Simulation summary

| Crystal | Symmetry | Theory | Result |
|---|---|---|---|
| Mn5Co3 | P4/mmm | DFT (r2SCAN) | unit cell volume 98.00 Å³; number of atoms in the cell 8 |
| Sr3MnRhO6 | C2/c | PBE+U | unit cell volume 610.3 Å³; number of atoms in the cell 44 |
| V2Cr2C3 | C2/m | DFT (r2SCAN) | unit cell volume 137.5 Å³; number of atoms in the cell 14; volume per atom 9.820 Å³ |
| TeSe3O8 | Pm | HSE06+D3(BJ) | unit cell volume (Z = 1) 170.7 Å³; volume per atom 14.22 Å³ |
| RbNaZnSe2 | C2/c | MACE-MPA-0 (machine-learned potential) | unit cell volume 595.6 Å³; number of atoms in the cell 20 |
| Pa2CS3 | Ibam | r²SCAN+rVV10 | unit cell volume 473.0 Å³; number of atoms in the cell 24; volume per atom 19.71 Å³ |
| NiAg4Al5 | P4/mmm | DFT-PBEsol | unit cell volume 152.3 Å³; number of formula units Z 1 |
| RaCoAl4 | Pmma | DFT (r2SCAN) | unit cell volume (12 atoms) 257.6 Å³ |
| Mo9PtNiCu | P4mm | DFT-PBEsol | unit cell volume (12 atoms) 173.7 Å³ |
| SiSb3 | R-3m | MS2 | unit cell volume (hexagonal axes) 642.2 Å³; number of atoms in the cell 24 |
| PbSe2 | P4_2/mnm | DFT (LDA) | unit cell volume (Z = 2) 180.7 Å³ |
| RhIr3ZnB3 | Pmmm | DFT (r2SCAN) | unit cell volume (Z = 2) 182.2 Å³ |
| BaAgNaSe2 | Cmme | SevenNet-l3i5+D3(BJ) (machine-learned potential) | unit cell volume (Z = 4) 526.0 Å³; volume per atom 26.30 Å³ |
| PtPdNi2SiGe3 | Pm | DFT-PBEsol | unit cell volume 113.9 Å³; number of atoms in the cell 8 |
| HoNi4In | Cmmm | DFT (r2SCAN) | unit cell volume (12 atoms) 178.1 Å³ |
| BiAsO4 | Cmcm | DFT (r2SCAN) | unit cell volume (24 atoms) 353.3 Å³ |
| defect chalcopyrite HgGa2S4 | I-4 | r²SCANh | unit cell volume (Z = 2) 319.2 Å³; volume per atom 22.80 Å³ |
| Ba2Mg2WSb2O12 | P312 | DFT (r2SCAN) | unit cell volume 290.3 Å³; number of atoms in the cell 19; volume per atom 15.28 Å³ |
| Sr3Fe2RhO9 | P4/mmm | DFT (r2SCAN) | unit cell volume (Z = 1) 173.8 Å³ |
| ZnGeAs2 | R3m | DFT (r2SCAN) | unit cell volume (hexagonal axes, Z = 3) 273.3 Å³ |
| Sr2HfSnO6 | P4/mmm | PET-OMAD-S (machine-learned potential) | unit cell volume 135.6 Å³; number of formula units Z 1; volume per atom 13.56 Å³ |
| YCr2As3 | P2_1/m | r²SCAN+rVV10 | unit cell volume 1379 Å³; number of formula units Z 12; volume per atom 19.15 Å³ |
| Zr10GeBi6 | P-31m | DFT (r2SCAN) | unit cell volume 391.3 Å³; number of atoms in the cell 17; volume per atom 23.02 Å³ |
| HfZrV2Si4 | Pmm2 | DFT (r2SCAN) | unit cell volume 125.0 Å³; number of formula units Z 1; volume per atom 15.62 Å³ |
| MgGa2Se4 | P-42m | DFT (r2SCAN) | unit cell volume (Z = 1) 177.8 Å³; volume per atom 25.40 Å³ |
| TiPd8Zn2 | Immm | DFT (r2SCAN) | unit cell volume 330.0 Å³; number of formula units Z 2; volume per atom 15.00 Å³ |
| Zn4S3O | Cm | DFT-PBEsol | unit cell volume (Z = 2) 275.4 Å³; volume per atom 17.21 Å³ |
| AgTl4AlSe8 | P-42m | DFT (r2SCAN) | unit cell volume (Z = 1) 413.7 Å³ |
| Rb2SnCl4Br2 | I4/mmm | GAM | unit cell volume (Z = 2) 585.8 Å³ |
| Cu2TlAlSeS3 | P1 | r²SCAN+rVV10+SOC | unit cell volume 165.5 Å³; number of atoms in the cell 8; volume per atom 20.69 Å³ |
| Zr2Cu2In | P4/mbm | DFT (r2SCAN) | unit cell volume 179.6 Å³; number of formula units Z 2 |
| Sr2Ca | Cm | DFT (r2SCAN) | unit cell volume (Z = 4) 626.8 Å³ |